Calculated properties

r²SCAN run on Y-Pd-Zn compound YPd₂Zn₂ [P2₁/m, #11] finished: single-crystal elastic constant C11 = 169 GPa, single-crystal elastic constant C12 = 76.0 GPa, single-crystal elastic constant C13 = 82.5 GPa, single-crystal elastic constant C22 = 167 GPa, single-crystal elastic constant C23 = 66.3 GPa, single-crystal elastic constant C33 = 99.3 GPa
r²SCAN run on Pd3PtSi4 [Pm] finished: single-crystal elastic constant C44 = 86.8 GPa, single-crystal elastic constant C55 = 102 GPa, single-crystal elastic constant C66 = 77.7 GPa, single-crystal elastic constant C15 = 0.6 GPa, single-crystal elastic constant C25 = 1.9 GPa, single-crystal elastic constant C35 = 1.0 GPa
r2SCAN+rVV10 run on Cs₂CuCl₄ (cesium tetrachlorocuprate) [Pnma, #62] finished: single-crystal elastic constant C11 = 30.3 GPa, single-crystal elastic constant C12 = 7.8 GPa, single-crystal elastic constant C13 = 12.7 GPa, single-crystal elastic constant C22 = 29.8 GPa, single-crystal elastic constant C23 = 9.9 GPa, single-crystal elastic constant C33 = 30.5 GPa
r²SCAN run on Ca₂ZnWO₆ (calcium zinc tungsten oxide) [C2/m, #12] finished: single-crystal elastic constant C11 = 249 GPa, single-crystal elastic constant C12 = 96.9 GPa, single-crystal elastic constant C13 = 118 GPa, single-crystal elastic constant C22 = 253 GPa, single-crystal elastic constant C23 = 107 GPa, single-crystal elastic constant C33 = 271 GPa
r2SCAN+U+rVV10 run on CoBr₂·4H₂O [P2₁/c, #14] finished: single-crystal elastic constant C11 = 47.2 GPa, single-crystal elastic constant C12 = 8.4 GPa, single-crystal elastic constant C13 = 20.7 GPa, single-crystal elastic constant C22 = 25.9 GPa, single-crystal elastic constant C23 = 8.4 GPa, single-crystal elastic constant C33 = 41.3 GPa
r²SCAN run on CuMnCrS4 [Imma] finished: single-crystal elastic constant C11 = 151 GPa, single-crystal elastic constant C12 = 55.8 GPa, single-crystal elastic constant C13 = 67.6 GPa, single-crystal elastic constant C22 = 155 GPa, single-crystal elastic constant C23 = 69.9 GPa, single-crystal elastic constant C33 = 144 GPa
r2SCAN+rVV10 run on ZrTe3 [Cmcm] (remark: elastically unstable) finished: single-crystal elastic constant C44 = 15.0 GPa, single-crystal elastic constant C55 = 11.2 GPa, single-crystal elastic constant C66 = -7.3 GPa
r2SCAN+rVV10 run on Y2Sc3Sb2 [C2/m] finished: single-crystal elastic constant C44 = 55.1 GPa, single-crystal elastic constant C55 = 34.1 GPa, single-crystal elastic constant C66 = 63.4 GPa, single-crystal elastic constant C15 = 5.8 GPa, single-crystal elastic constant C25 = 3.9 GPa, single-crystal elastic constant C35 = 9.6 GPa
r²SCAN run on Ru-Pd compound RuPd [P4/nmm, #129] finished: single-crystal elastic constant C11 = 467 GPa, single-crystal elastic constant C12 = 85.9 GPa, single-crystal elastic constant C13 = 171 GPa, single-crystal elastic constant C33 = 341 GPa, single-crystal elastic constant C44 = 117 GPa, single-crystal elastic constant C66 = 87.7 GPa
r²SCAN run on Tb₃Ru₂Ge₃ (terbium ruthenium germanide) [Cmcm, #63] finished: single-crystal elastic constant C44 = 52.6 GPa, single-crystal elastic constant C55 = 60.0 GPa, single-crystal elastic constant C66 = 70.9 GPa
r²SCAN run on La-Ag-In compound La₆AgIn [I4/mmm, #139] finished: single-crystal elastic constant C11 = 63.9 GPa, single-crystal elastic constant C12 = 19.4 GPa, single-crystal elastic constant C13 = 29.6 GPa, single-crystal elastic constant C33 = 49.6 GPa, single-crystal elastic constant C44 = 21.1 GPa, single-crystal elastic constant C66 = 14.2 GPa
r2SCAN+rVV10 run on C2H3KN8O2 [P-1] finished: single-crystal elastic constant C11 = 37.8 GPa, single-crystal elastic constant C12 = 25.3 GPa, single-crystal elastic constant C13 = 22.4 GPa, single-crystal elastic constant C22 = 37.2 GPa, single-crystal elastic constant C23 = 11.5 GPa, single-crystal elastic constant C33 = 87.2 GPa
r²SCAN run on Ni-Pt-Zn compound NiPt₆Zn₅ [Immm, #71] finished: single-crystal elastic constant C11 = 280 GPa, single-crystal elastic constant C12 = 170 GPa, single-crystal elastic constant C13 = 156 GPa, single-crystal elastic constant C22 = 233 GPa, single-crystal elastic constant C23 = 175 GPa, single-crystal elastic constant C33 = 277 GPa
r²SCAN run on Ti5NbRh6 [Immm] finished: single-crystal elastic constant C44 = 84.3 GPa, single-crystal elastic constant C55 = 92.3 GPa, single-crystal elastic constant C66 = 73.4 GPa
r²SCAN run on Nb-Pd-Sn compound Nb₂PdSn [P2₁/m, #11] finished: single-crystal elastic constant C46 = 4.4 GPa
r²SCAN run on HfTaO3N [P21] finished: single-crystal elastic constant C46 = -5.9 GPa
r²SCAN run on BaV₂O₆ (barium metavanadate) [P3̄1m, #162] finished: single-crystal elastic constant C11 = 226 GPa, single-crystal elastic constant C12 = 134 GPa, single-crystal elastic constant C13 = 47.3 GPa, single-crystal elastic constant C33 = 99.9 GPa, single-crystal elastic constant C44 = 26.9 GPa, single-crystal elastic constant C15 = 25.2 GPa
r²SCAN run on KZr(HPO4)(PO4) [P2/c] finished: single-crystal elastic constant C44 = 29.5 GPa, single-crystal elastic constant C55 = 11.7 GPa, single-crystal elastic constant C66 = 37.5 GPa, single-crystal elastic constant C15 = 1.2 GPa, single-crystal elastic constant C25 = -10.7 GPa, single-crystal elastic constant C35 = -1.0 GPa
r2SCAN+rVV10 run on RbTh₂Se₆ (rubidium thorium selenide) [Immm, #71] finished: single-crystal elastic constant C44 = 13.4 GPa, single-crystal elastic constant C55 = 26.2 GPa, single-crystal elastic constant C66 = 26.8 GPa
r2SCAN+U run on MgCrF₅ (magnesium chromium fluoride) [C2/c, #15] (remark: elastically unstable) finished: single-crystal elastic constant C46 = 21.6 GPa
r2SCAN+U run on CoTi4(PO4)6 [R-3] finished: single-crystal elastic constant C11 = 244 GPa, single-crystal elastic constant C12 = 105 GPa, single-crystal elastic constant C13 = 67.9 GPa, single-crystal elastic constant C33 = 147 GPa, single-crystal elastic constant C44 = 48.0 GPa, single-crystal elastic constant C14 = -4.8 GPa
r²SCAN run on Nd₂RhSi₃ (neodymium rhodium silicide) [P6/mmm, #191] finished: single-crystal elastic constant C11 = 232 GPa, single-crystal elastic constant C12 = 76.8 GPa, single-crystal elastic constant C13 = 53.8 GPa, single-crystal elastic constant C33 = 145 GPa, single-crystal elastic constant C44 = 57.1 GPa
r²SCAN run on Pr-Pt-Sn compound PrPtSn [Pnma, #62] finished: single-crystal elastic constant C44 = 56.5 GPa, single-crystal elastic constant C55 = 42.8 GPa, single-crystal elastic constant C66 = 42.3 GPa
r²SCAN run on Zr-Ta-Sn compound ZrTa₆Sn₆ [P6/mmm, #191] finished: single-crystal elastic constant C11 = 276 GPa, single-crystal elastic constant C12 = 92.6 GPa, single-crystal elastic constant C13 = 49.9 GPa, single-crystal elastic constant C33 = 229 GPa, single-crystal elastic constant C44 = 76.2 GPa